Computed values

the (001) BeZnSe2 surface (P-4m2, no. 115) (half a plane of Zn termination above Se) was studied in DFT (r2SCAN), where its calculated surface band gap equals 2.80 eV. The (011) face of chromium nitride (CrN) (Immm, no. 71) (half a plane of N termination above Cr) was studied in DFT (r2SCAN), where its calculated surface band gap equals 0.17 eV. Within r2SCAN+rVV10, the (1-12) surface of Ge8Se7S (P-1) (ending in 4 Se over Se3S) is found to have a calculated surface band gap of 0.97 eV. the (110) Al3LaO6 surface (C2/c, no. 15) (2 O termination above Al) was studied in DFT (r2SCAN), where its calculated surface band gap equals 4.10 eV. The (010) face of barium zinc oxysulfide (BaZnOS) (Cmcm, no. 63) (S termination above Ba) was studied in DFT (r2SCAN), where its calculated surface band gap equals 2.69 eV. the (111) rock-salt lead telluride surface (half a plane of Pb termination above Te) was studied in r2SCAN+rVV10, where its calculated surface band gap equals 1.02 eV. Within DFT (r2SCAN), the (11-20) surface of Ba3LaInO6 (R-3c) (ending in 2 Ba over 2 O) is found to have a calculated surface band gap of 3.07 eV. the (013) Mg6Ge2Si surface (Immm, no. 71) (3 Mg termination above Ge2Si) was studied in DFT (r2SCAN), where its calculated surface band gap equals 0.43 eV. Within DFT (r2SCAN), the (10-14) face of barium zirconium borate (BaZr(BO3)2) (R-3c, no. 167) (O termination above B, O, O and BaZr) is found to have a calculated surface band gap of 4.57 eV. Within DFT (r2SCAN), the (001) BaCuO4 surface (P-1, no. 2) (O termination above BaO) is found to have a calculated surface band gap of 0.88 eV. Within r2SCAN+U, the (100) V2Ni2SrO8 surface (I41cd, no. 110) (V termination above O) is found to have a calculated surface band gap of 2.60 eV. Within DFT (r2SCAN), the (111) surface of SiO2 (Fd-3m) (ending in half a plane of O over Si) is found to have a calculated surface band gap of 1.34 eV. the (10-11) BiKSe2 surface (R-3m, no. 166) (half a plane of K termination above Se) was studied in r2SCAN+rVV10, where its calculated surface band gap equals 1.29 eV. Within DFT (r2SCAN), the (001) face of magnesium tetraboride (MgB4) (Pnma, no. 62) (2 B termination above MgB2) is found to have a calculated surface band gap of 0.00 eV. Within DFT (r2SCAN), the (100) Li2KBO3 surface (Pnma, no. 62) (K termination above O) is found to have a calculated surface band gap of 3.70 eV. Within DFT (r2SCAN), the (100) Cu3CaO4 surface (Pm-3n, no. 223) (half a plane of CaCu2 termination above CuO4) is found to have a calculated surface band gap of 0.00 eV. Within DFT (r2SCAN), the (100) KAsOF4 surface (P21/c, no. 14) (K termination above F) is found to have a calculated surface band gap of 5.00 eV. Within DFT (r2SCAN), the (100) V3ScO9 surface (C2/c, no. 15) (half a plane of Sc termination above O) is found to have a calculated surface band gap of 2.63 eV. Within r2SCAN+rVV10, the (001) HfTl2Se3 surface (P21/m, no. 11) (half a plane of Tl termination above Se) is found to have a calculated surface band gap of 0.74 eV.